We ran r²SCAN+rVV10 on AlSi2Bi (space group I4/mmm) and found that its cell volume is 361.4 Å³ and its number of atoms in the cell is 16.
When Cd4SSe3 (space group R-3m) is calculated with rev-vdW-DF2, the cell volume (hexagonal axes, 24 atoms) is 546.1 Å³.
When GeBrI (space group P3m1) is calculated with LDA, the cell volume is 90.75 Å³, the number of atoms in the cell is 3 and the volume per atom is 30.25 Å³.
We ran HSE06 on Ba4Sr3MgGe4 (space group Pm) and found that its cell volume is 416.7 Å³ and its number of formula units Z is 1.
When CsCl-type NiGa is calculated with r²SCAN, the cell volume is 23.84 Å³, the number of atoms in the cell is 2 and the volume per atom is 11.92 Å³.
When Sc5Pt4Li (space group P4/mmm) is calculated with r²SCAN, the cell volume is 183.0 Å³ and the number of formula units Z is 1.
We ran PET-OMAD-S (machine-learned potential) on ScAlN2 (space group P3m1) and found that its cell volume is 49.02 Å³ and its number of formula units Z is 1.
When Mg2Hg4S3Se3 (space group P3m1) is calculated with r²SCAN, the cell volume (Z = 1) is 320.7 Å³ and the volume per atom is 26.73 Å³.